Ni7Si (P4332) by DFT-r2SCAN → volume of the conventional unit cell 334.7 Å³, number of formula units Z 4
ReVS₄ (#187) by rev-vdW-DF2 → unit-cell volume (6 atoms) 101.3 Å³
CdLuB (#164) by DFT-r2SCAN → unit cell volume (6 atoms) 103.9 Å³
ordered Si₀.₅Ge₀.₅O₂ (#14) by MACE-MPA-0 (machine-learned potential) → volume of the unit cell 106.4 Å³, number of atoms in the cell 12
PdPtSe₃S (#1) by r²SCAN+D3(BJ) → conventional cell volume (Z = 2) 259.4 Å³
C40 VSi₂ by r²SCAN-L → cell volume (9 atoms) 113.1 Å³
Be₁₄Ni₃Sc₂ (#166) by DFT-PBE → volume of the conventional unit cell (hexagonal axes) 569.4 Å³, number of formula units Z 3, volume per atom 9.990 Å³
InGaSb2 (Cm) by DFT-PBEsol → unit-cell volume 503.9 Å³, number of formula units Z 4
ZrAs (Fm-3m) by SCAN → conventional cell volume 161.4 Å³, number of formula units Z 4
Al₂Zn₂Sr₃ (#57) by DFT-r2SCAN → conventional cell volume 788.5 Å³, number of atoms in the cell 28
LiClO4 (I41/amd) by rev-vdW-DF2 → cell volume V (Z = 4) 286.3 Å³, volume per atom 11.93 Å³
FeSbO₄ (#109) by DFT-HSE06 → unit cell volume 263.8 Å³, number of formula units Z 4, volume per atom 10.99 Å³
bixbyite In2O3 (Ia-3) by revPBE+D3 → unit cell volume 1072 Å³, number of formula units Z 16, volume per atom 13.40 Å³
Pb₂F₃Cl (#160) by DFT-PBEsol → unit cell volume (hexagonal axes) 370.3 Å³, number of atoms in the cell 18, volume per atom 20.57 Å³
WSnCu₆Se₈ (#216) by DFT-HSE06 → volume of the unit cell 1475 Å³, number of atoms in the cell 64, volume per atom 23.04 Å³
CdSnO3 (R32) by DFT-PBEsol → volume of the conventional unit cell (hexagonal axes, Z = 6) 388.9 Å³
Ni₃La₇ (#186) by DFT-r2SCAN → cell volume V (20 atoms) 568.8 Å³
Mg2Zn3Se3TeS (Cm) by PET-OMat-S (machine-learned potential) → volume of the unit cell (20 atoms) 506.4 Å³
GaCo₄Sc₄ (#12) by DFT-r2SCAN → cell volume V (Z = 2) 293.9 Å³
ordered Sr₀.₅Ca₀.₅Ag₃ (#25) by DFT-r2SCAN → cell volume (8 atoms) 183.2 Å³
Sc6B8NF (R3m) by DFT-r2SCAN → volume of the unit cell (hexagonal axes) 520.3 Å³, number of formula units Z 3
Sc2InGaN4 (Cmmm) by DFT-PBEsol → unit cell volume 178.0 Å³, number of atoms in the cell 16
AlB2-type Ga₂Ba by PET-OMat-S (machine-learned potential) → conventional cell volume (3 atoms) 88.40 Å³, volume per atom 29.47 Å³
Cu₃IrLa₂ (#69) by DFT-r2SCAN → unit cell volume 1001 Å³, number of atoms in the cell 48
Zn₁₁Rb (#141) by DFT-r2SCAN → unit cell volume (Z = 4) 791.0 Å³
PdSrCsF₆ (#74) by DFT-r2SCAN → cell volume 659.9 Å³, number of atoms in the cell 36
beta-NaFeO2-type InLiS₂ by PBE+D3(BJ) → unit-cell volume (Z = 4) 358.5 Å³
TaSr₂NO₃ (#63) by MACE-MPA-0 (machine-learned potential) → unit cell volume (28 atoms) 423.1 Å³, volume per atom 15.11 Å³
Li2BeSiO4 (Pmn21) by DFT-r2SCAN → conventional cell volume (16 atoms) 139.4 Å³
Co₃La₂Si₃ (#129) by DFT-r2SCAN → unit cell volume 285.1 Å³, number of atoms in the cell 16
RhRuSr₂Ge₂ (#115) by DFT-r2SCAN → unit cell volume (Z = 1) 138.7 Å³
CdPt₃ (#221) by MS-B86bl → unit cell volume (4 atoms) 63.22 Å³